Simulation summary

C₁₀H₆N₄O₄ [Fmmm, no. 69]
functional: rVV10
conventional cell volume: 918.2 Å³
number of formula units Z: 4

InAl₂P₂Sb [Imm2, no. 44]
functional: DFT (r2SCAN)
unit cell volume: 298.0 Å³
number of atoms in the cell: 12

YAuIn5 [P4/mmm]
functional: hybrid DFT (HSE06)
volume of the unit cell (7 atoms): 171.5 Å³

hexagonal lanthanum oxide [P3̄m1, no. 164]
functional: OFR2
conventional cell volume: 79.92 Å³
number of formula units Z: 1